## trigonal Fe2Ni3Mg3O9 [P31m], start: HSE06
G0W0@HSE06 results
HSE06+G0W0 band gap: 4.11 eV
G0W0/HSE06 lowest spin-allowed direct bandgap: 4.12 eV
CBM spin splitting ΔE_CBM (G₀W₀/HSE06): 1.97 eV
splitting between majority- and minority-spin valence band edges in HSE06-based G0W0: 0.06 eV